Calculated properties

Task: estimate the r2SCAN+U result for Li2PbPuCl8 in P-1.
Answer: mean Bader basin volume (Li) 3.8 Å³, mean Bader basin volume (Pb) 25.0 Å³, mean Bader basin volume (Pu) 18.2 Å³ and mean Bader basin volume (Cl) 35.6 Å³

Q: What does r2SCAN meta-GGA give for Mg2AgAl3 in P63/mmc?
A: The mean Bader basin volume (Mg) is 6.9 Å³, the mean Bader basin volume (Ag) is 32.0 Å³ and the mean Bader basin volume (Al) is 20.8 Å³.

Task: estimate the r2SCAN meta-GGA result for Hf3CuAu2Al3 in P-62m.
Answer: mean Bader basin volume (Hf) 14.5 Å³, mean Bader basin volume (Cu) 24.0 Å³, mean Bader basin volume (Au) 29.7 Å³ and mean Bader basin volume (Al) 10.2 Å³

Q: What does r2SCAN meta-GGA give for La2Pt4GaGe3 in P-4m2?
A: The mean Bader basin volume (La) is 20.9 Å³, the mean Bader basin volume (Pt) is 23.0 Å³, the mean Bader basin volume (Ga) is 13.9 Å³ and the mean Bader basin volume (Ge) is 15.5 Å³.

Q: What does r2SCAN+U give for CsCrF6 in R-3m?
A: The mean Bader basin volume (Cs) is 35.2 Å³, the mean Bader basin volume (Cr) is 5.7 Å³ and the mean Bader basin volume (F) is 16.5 Å³.

Task: estimate the r2SCAN meta-GGA result for V6Mo5Si in Immm.
Answer: mean Bader basin volume (V) 10.6 Å³, mean Bader basin volume (Mo) 17.6 Å³ and mean Bader basin volume (Si) 17.5 Å³

Q: What does r2SCAN meta-GGA give for Y2Pt4AuGa3 in P-4m2?
A: The mean Bader basin volume (Y) is 15.3 Å³, the mean Bader basin volume (Pt) is 23.2 Å³, the mean Bader basin volume (Au) is 21.5 Å³ and the mean Bader basin volume (Ga) is 13.8 Å³.

Q: What does r2SCAN meta-GGA give for EuThPd2 in P2_1/m?
A: The mean Bader basin volume (Eu) is 21.9 Å³, the mean Bader basin volume (Th) is 23.9 Å³ and the mean Bader basin volume (Pd) is 27.2 Å³.

Task: estimate the r2SCAN meta-GGA result for La3YbO4Se3 in Amm2.
Answer: mean Bader basin volume (La) 19.9 Å³, mean Bader basin volume (Yb) 13.9 Å³, mean Bader basin volume (O) 14.2 Å³ and mean Bader basin volume (Se) 30.9 Å³

Task: estimate the r2SCAN+U+rVV10 result for TiH2Cl3 in P6_3/mmc.
Answer: mean Bader basin volume (Ti) 9.1 Å³, mean Bader basin volume (H) 10.0 Å³ and mean Bader basin volume (Cl) 31.1 Å³

Task: estimate the r2SCAN meta-GGA result for BaNiAuGa2 in P4/nmm.
Answer: mean Bader basin volume (Ba) 25.1 Å³, mean Bader basin volume (Ni) 17.1 Å³, mean Bader basin volume (Au) 27.9 Å³ and mean Bader basin volume (Ga) 17.8 Å³

Task: estimate the r2SCAN+U result for Zn2GaV3O8 in R-3.
Answer: mean Bader basin volume (Zn) 10.7 Å³, mean Bader basin volume (Ga) 6.9 Å³, mean Bader basin volume (V) 7.8 Å³ and mean Bader basin volume (O) 12.0 Å³

Q: What does r2SCAN meta-GGA give for Mg2AgAu3 in P4/mmm?
A: The mean Bader basin volume (Mg) is 5.6 Å³, the mean Bader basin volume (Ag) is 16.6 Å³ and the mean Bader basin volume (Au) is 25.7 Å³.

Q: What does r2SCAN meta-GGA give for ScHfPd2 in P4/mmm?
A: The mean Bader basin volume (Sc) is 10.8 Å³, the mean Bader basin volume (Hf) is 14.5 Å³ and the mean Bader basin volume (Pd) is 23.4 Å³.

Task: estimate the r2SCAN meta-GGA result for CoGe13Si17P in P1.
Answer: mean Bader basin volume (Co) 16.5 Å³, mean Bader basin volume (Ge) 22.5 Å³, mean Bader basin volume (Si) 19.7 Å³ and mean Bader basin volume (P) 24.0 Å³

Task: estimate the r2SCAN meta-GGA result for NbCr2Ni9 in P4/mmm.
Answer: mean Bader basin volume (Nb) 11.9 Å³, mean Bader basin volume (Cr) 9.9 Å³ and mean Bader basin volume (Ni) 11.7 Å³

Q: What does r2SCAN+U give for MnAl2O4 spinel?
A: The mean Bader basin volume (Mn) is 11.3 Å³, the mean Bader basin volume (Al) is 3.3 Å³ and the mean Bader basin volume (O) is 12.8 Å³.

Q: What does r2SCAN+rVV10 give for C8H4Cl2N2S2 in P-1?
A: The mean Bader basin volume (C) is 9.1 Å³, the mean Bader basin volume (H) is 6.3 Å³, the mean Bader basin volume (N) is 18.3 Å³, the mean Bader basin volume (S) is 25.2 Å³ and the mean Bader basin volume (Cl) is 28.9 Å³.

Task: estimate the r2SCAN+rVV10 result for Ba2Pd4AuBi3 in P-4m2.
Answer: mean Bader basin volume (Ba) 26.4 Å³, mean Bader basin volume (Pd) 22.5 Å³, mean Bader basin volume (Au) 24.9 Å³ and mean Bader basin volume (Bi) 27.5 Å³

Q: What does r2SCAN meta-GGA give for V4Al41 in F-43m?
A: The mean Bader basin volume (V) is 15.2 Å³ and the mean Bader basin volume (Al) is 16.5 Å³.

Task: estimate the r2SCAN meta-GGA result for Y2Ni17 in R-3m.
Answer: mean Bader basin volume (Y) 13.9 Å³ and mean Bader basin volume (Ni) 12.1 Å³

Q: What does r2SCAN+rVV10 give for Ba2In2As2P in C2/m?
A: The mean Bader basin volume (Ba) is 28.1 Å³, the mean Bader basin volume (In) is 26.2 Å³, the mean Bader basin volume (As) is 36.6 Å³ and the mean Bader basin volume (P) is 32.6 Å³.

Task: estimate the r2SCAN+rVV10 result for Ni3GaTe2 in P63/mmc.
Answer: mean Bader basin volume (Ni) 11.9 Å³, mean Bader basin volume (Ga) 12.3 Å³ and mean Bader basin volume (Te) 30.1 Å³

Task: estimate the r2SCAN meta-GGA result for Sc6SiTe3S2 in C2/m.
Answer: mean Bader basin volume (Sc) 11.8 Å³, mean Bader basin volume (Si) 30.7 Å³, mean Bader basin volume (Te) 36.1 Å³ and mean Bader basin volume (S) 26.6 Å³

Q: What does r2SCAN meta-GGA give for Ru2ZrIn in Fm-3m?
A: The mean Bader basin volume (Ru) is 19.3 Å³, the mean Bader basin volume (Zr) is 12.7 Å³ and the mean Bader basin volume (In) is 15.7 Å³.

Q: What does r2SCAN meta-GGA give for YCoGa3 in Pm-3m?
A: The mean Bader basin volume (Y) is 14.7 Å³, the mean Bader basin volume (Co) is 14.7 Å³ and the mean Bader basin volume (Ga) is 17.9 Å³.

Q: What does r2SCAN+rVV10 give for Al2Te2IBr in Cm?
A: The mean Bader basin volume (Al) is 7.6 Å³, the mean Bader basin volume (Te) is 51.2 Å³, the mean Bader basin volume (I) is 51.2 Å³ and the mean Bader basin volume (Br) is 43.9 Å³.

Q: What does r2SCAN+rVV10 give for Cs2LiAsBr6 in Fm-3m?
A: The mean Bader basin volume (Cs) is 36.9 Å³, the mean Bader basin volume (Li) is 4.0 Å³, the mean Bader basin volume (As) is 15.5 Å³ and the mean Bader basin volume (Br) is 36.3 Å³.

Task: estimate the r2SCAN meta-GGA result for Y4As3P in Cmmm.
Answer: mean Bader basin volume (Y) 15.4 Å³, mean Bader basin volume (As) 33.4 Å³ and mean Bader basin volume (P) 32.1 Å³

Task: estimate the r2SCAN+U result for Al4V2O9 in P-3c1.
Answer: mean Bader basin volume (Al) 3.2 Å³, mean Bader basin volume (V) 7.8 Å³ and mean Bader basin volume (O) 12.0 Å³

Task: estimate the r2SCAN meta-GGA result for AcAgF4 in P4/mmm.
Answer: mean Bader basin volume (Ag) 19.7 Å³, mean Bader basin volume (Ac) 21.3 Å³ and mean Bader basin volume (F) 14.8 Å³

Task: estimate the r2SCAN meta-GGA result for TaFeP in Pnma.
Answer: mean Bader basin volume (Ta) 12.6 Å³, mean Bader basin volume (Fe) 10.3 Å³ and mean Bader basin volume (P) 14.4 Å³